tetragonal HfTiZrPd (P4mm) | r²SCAN | unit cell volume (Z = 1) 75.82 Å³
tetragonal IrS2 (P42/mnm) | SCAN | unit cell volume 103.1 Å³ | number of atoms in the cell 6 | volume per atom 17.19 Å³